DFT results

compound	symmetry	system	theory	remark	result
C8H13N2O5P	Pc	-	r²SCAN+rVV10	-	mean Bader charge (C) 0.28 e; mean Bader charge (H) 0.20 e; mean Bader charge (P) 3.67 e; mean Bader charge (O) -1.29 e; mean Bader charge (N) -1.06 e
tetragonal CaPtSiGe2	I4mm	+2.4% biaxial strain in the (110) plane, other dimensions held	DFT (PBEsol)	-	lowest optical phonon at the zone centre (negative if imaginary) 93.41 cm⁻¹
monoclinic Ba2Al3Si2	C2/m	-	r2SCAN meta-GGA	-	energy of formation -0.31 eV/atom
orthorhombic Y2GaAl3	Pmm2	-	r2SCAN meta-GGA	-	wavelength (dip in reflectance) 670 nm; reflectance (dip in reflectance) 51 %
monoclinic Gd3BiO3	C2/m	-	r²SCAN+rVV10	-	largest atomic moment 6.86 μB; magnetisation 0.00 T; lead of parallel spins over the best other order -9 meV per magnetic atom
tetragonal Ru2CrSi	P4/mmm	-	r2SCAN meta-GGA	-	volume 12.8 Å³/atom
hexagonal SrRh6Sn3Si	P-6m2	-	r2SCAN meta-GGA	-	states at Fermi level with spin-orbit coupling 0.53 per eV per atom
monoclinic LaBO3	-	temperature: 1300, phases: crystal	r2SCAN meta-GGA	-	volume of the crystal at 1300 K, by ab initio dynamics 13.72 Å³ per atom
monoclinic Li2MgRhO4	P2/m	-	HSE06 hybrid DFT	-	sizes of the largest moments within atomic spheres (Rh) 0.57 μB; sizes of the largest moments within atomic spheres (O) 0.12 μB
IrSe2	Pnma	-	r2SCAN meta-GGA	-	gap slope with pressure 9.4 meV/GPa; calculated gap slope with log volume -1.10 eV; calculated least direct gap slope with log volume -0.73 eV; hydrostatic bulk modulus 117 GPa
CaWN2	P63/mmc	(0001) surface	r²SCAN+rVV10	may be polar	surface energy 4.13 J/m2
orthorhombic Rb2Cu2STe	Amm2	+3% uniaxial strain along [010], other dimensions held	HSE06 hybrid DFT	-	mean distance to the nearest neighbour 2.655 Å; shortest distance from Te to its first shell of neighbours 2.456 Å; longest distance from Te to its first shell of neighbours 2.456 Å
tetragonal Zr3Rh2Pd	P4/mmm	-	r2SCAN meta-GGA	-	shear modulus 22.7 GPa; Young's modulus 65.1 GPa; Poisson ratio 0.43; density 9.02 g/cm³; hydrostatic bulk modulus 164 GPa; universal anisotropy index 3.4
orthorhombic RbLa2AgTe4	Cmcm	-	r²SCAN+rVV10	-	mean Bader basin volume (Rb) 28.8 Å³; mean Bader basin volume (Ag) 23.6 Å³; mean Bader basin volume (La) 23.7 Å³; mean Bader basin volume (Te) 47.2 Å³
tetragonal MnZr(AsO4)2	I-4m2	-	r²SCAN + SOC	-	magnetic anisotropy constant 0.028 MJ/m³; magnetic anisotropy energy 0.025 meV per magnetic atom
trigonal Ca2YS3	P-3m1	+3% uniaxial strain along [0001]	HSE06 hybrid DFT	-	calculated band gap 0.00 eV